* amorphous Ti38Zr33Nb29 oxide: r²SCAN+rVV10 (remark: a learned potential made the glass; this method failed its lab check; its conductivities tend to be low) Allen-Feldman thermal conductivity at 300 K 1.02 W m⁻¹ K⁻¹, thermal diffusivity D at T = 300 K 0.410 mm²/s
* HfTiZn (P4/nmm): DFT (r2SCAN) reflectance at 450 nm 52 %, reflectance at 550 nm 54 %, reflectance at 633 nm 54 %, reflectance at 650 nm 53 %
* Ba3MnTa4O15 (P4/mbm): DFT (r2SCAN) smallest spin wave velocity 1.7 km s⁻¹
* ScPtZn (Cmcm): DFT (r2SCAN) second-order elastic constant C44 52.1 GPa, second-order elastic constant C55 74.3 GPa, second-order elastic constant C66 51.7 GPa
* Cs2Pa3UO12 (R-3m): DFT (r2SCAN) ρλ figure of merit along the worst transport axis 124 ×10⁻¹⁶ Ω m², transport spin polarization -88 %
* YGaS3 (Ama2): r²SCAN+rVV10 electron band mass 0.62 mₑ
* Sm3Pd8Sb4 (Fm-3m): DFT (r2SCAN) ρ_calc 10.12 g cm⁻³, E_compound − E_competing phases 21 meV atom⁻¹, DOS(EF) 0.62 per eV per atom
* Rb2NaNpBr6 (P2_1/c): r²SCAN+U net magnetization 0.40 Bohr magnetons per atom
* Ti4Ni3Rh (R-3m): DFT (r2SCAN) CIE 1976 lightness 70, CIELAB a* 0.00, yellowness (b*) -11, chroma C* 11
* MgLu3Y2 (P4/mmm): hybrid DFT (HSE06) DOS near EF (about ±0.2 eV) 1.171 states/eV per atom, Voigt–Reuss–Hill shear modulus 24.08 GPa, polycrystalline Young's modulus (Hill) 60.45 GPa, elastic stiffness c11 73.92 GPa, elastic stiffness c12 16.34 GPa, elastic stiffness c13 33.86 GPa
* low-temperature clinopyroxene LiCrSi2O6, (010) surface plane, outermost layer a half-occupied layer of Li2O4, subsurface CrSi2O2, O, O, O, O, CrSi2O2 and Li2O4, from the bulk band edges: r²SCAN+U surface electron affinity 4.08 eV
* C15H17N3O5 (P21): r²SCAN+rVV10 electron effective mass for density of states calculations 11 mₑ, effective density of states for electrons at T = 300 K 8.6e+20 per cm³, CB1–CB2 separation 0.00 eV, mh* 7.1 mₑ, mdh* 8.5 mₑ, NV (300 K) 6.2e+20 per cm³